First-principles data

We ran PBEsol+D3(BJ) on NaLiGeF6 (P312, #149) and found that its unit cell volume is 106.9 Å³ and its number of formula units Z is 1.
When Ti2SiO (R3m) is calculated with HSE06, the unit cell volume (hexagonal axes) is 144.8 Å³ and the number of atoms in the cell is 12.
When NiCu2Al (P4/mmm, #123) is calculated with PBEsol, the unit cell volume is 46.28 Å³, the number of formula units Z is 1 and the volume per atom is 11.57 Å³.
We ran r2SCAN+D3(BJ) on N2Se3O (Cc) (remark: doubtful: two programs disagree under rVV10) and found that its volume of the conventional unit cell is 472.1 Å³ and its number of atoms in the cell is 24.
When BaSrAt4 (Pm, #6) is calculated with r2SCAN, the unit cell volume is 299.5 Å³ and the number of formula units Z is 1.
When PdRh3 (P4/mmm, #123) is calculated with LDA, the volume of the unit cell is 53.88 Å³, the number of atoms in the cell is 4 and the volume per atom is 13.47 Å³.
When HgTlAsSe (R3m, #160) is calculated with r2SCAN, the conventional cell volume (hexagonal axes, Z = 3) is 363.4 Å³.
We ran GFN1-xTB (tight binding) on Sn3SiGe4 (P-43m, #215) and found that its cell volume V is 213.3 Å³ and its number of formula units Z is 1.
We ran r2SCAN on NaCoH4 (Cmcm, #63) and found that its volume of the conventional unit cell is 190.1 Å³, its number of formula units Z is 4 and its volume per atom is 7.920 Å³.
We ran r2SCAN+rVV10 on CsAgMoS4 (P2) and found that its conventional cell volume is 216.8 Å³ and its number of formula units Z is 1.
We ran r2SCAN+rVV10 on CuGaTeS (Cc, #9) and found that its unit cell volume (16 atoms) is 356.8 Å³ and its volume per atom is 22.30 Å³.
When ordered NiGe0.25Si0.75 (Pm, #6) is calculated with r2SCAN, the unit cell volume (8 atoms) is 98.32 Å³ and the volume per atom is 12.29 Å³.
When zircon-type ZrSiO4 is calculated with PBEsol, the unit cell volume is 261.8 Å³ and the number of atoms in the cell is 24.
When ZnPbO3 (C2/m, #12) is calculated with MACE-MPA-0+D3(BJ) (machine-learned potential), the unit cell volume (20 atoms) is 277.3 Å³.
We ran PBEsol on ordered MgSe0.4Te0.6 (Cm, #8) and found that its unit cell volume is 605.4 Å³ and its number of atoms in the cell is 20.
We ran PET-OMat-S (machine-learned potential) on Pt5CdAs (P4/mmm) and found that its volume of the unit cell (7 atoms) is 117.5 Å³.